Simulation summary

Formula	Space group	Case	Method	Remark	Result
Sr2TmNbO6	Imm2, orthorhombic	-	HSE06	-	electronic permittivity 3.96; refractive index 1.99; birefringence 0.006; reflectance below the gap 0.110; electronic polarisability 16.9 Å³ per formula unit
AgZn3GaS5	P1, triclinic	V_S center, site 1a at 0.1 0.13 0.4, in the growth that favours it most	r2SCAN with HSE06 band edges	further charges may be stable	formation energy with Fermi level at valence band top (charge +2) 0.13 eV; formation energy with Fermi level at valence band top (charge +1) 1.54 eV; formation energy with Fermi level at valence band top (charge 0) 2.12 eV; formation energy with Fermi level at valence band top (charge -1) 4.70 eV; formation energy with Fermi level at valence band top (charge -2) 7.21 eV
GaPSe2S2	P1	at 300 K	r2SCAN+rVV10	-	lattice thermal conductivity 5.5 W/(m K); isotopically pure lattice thermal conductivity 5.6 W/(m K); lattice thermal conductivity in 100 nm grains 3.3 W/(m K); lattice thermal diffusivity 3.6 mm²/s; isochoric heat capacity 1.53 MJ/(m³ K); heat capacity weighted anharmonic linewidth percent of frequency 0.98
CaAg2Au3	R3m	-	TPSS	doubtful: it includes the strain energy of another functional's geometry	energy of mixing from CaAu5 and CaAg5 in the F-43m structure -47.02 meV/atom
ZnVTeO6	C2/c, monoclinic	-	r2SCAN	-	mean Bader charge (Zn) 1.46 e; mean Bader charge (V) 2.20 e; mean Bader charge (Te) 3.41 e; mean Bader charge (O) -1.18 e
Ho4AlS2	Cmcm	-	r2SCAN+rVV10	4f levels left out	computed band gap 0.0 eV
HfTaMn4	P-3m1, trigonal	-	r2SCAN	-	states at Fermi level with spin-orbit coupling 0.64 per eV per atom; cohesive energy with spin-orbit coupling 4.55 eV/atom
C26H36N2O4	P-1, triclinic	-	r2SCAN+rVV10	-	elastic constant (C45) -3.3 GPa; elastic constant (C46) 4.4 GPa; elastic constant (C56) -6.4 GPa
Ca3CuRhO6	C2/c, monoclinic	-	r2SCAN	-	nearest neighbours (Cu–O) 1.95 Å; nearest neighbours (Rh–O) 1.98 Å; nearest neighbours (Ca–O) 2.33 Å
AuCu2Zn (1 0 0)	I4/mmm, tetragonal	5.6 Å film	r2SCAN	-	surface energy 1.4 J/m2
Cs5AgO2Te	P4/mmm, tetragonal	-	r2SCAN+rVV10 shifted to the HSE06 gap	-	refractive index at 589 nm (across c) 1.95; refractive index at 589 nm (along c) 2.04
Sr2AgSbO6	P2_1/c, monoclinic	electrons in the conduction band	r2SCAN with spin–orbit coupling	The undoped crystal's own electrons and holes change the coefficient by 10 μV/K or more up to 10¹⁸ per cm³ at 900 K, and the second set's often at heavier doping and lower temperature too. Those values hang on the gap, and on giving electrons and holes the same relaxation time. r2SCAN usually makes a gap too narrow	Seebeck coefficient at 300 K (doping 1e+18 per cm³) -750 μV/K; Seebeck coefficient at 300 K (doping 1e+19 per cm³) -551 μV/K; Seebeck coefficient at 300 K (doping 1e+20 per cm³) -353 μV/K; Seebeck coefficient at 300 K (doping 1e+21 per cm³) -157 μV/K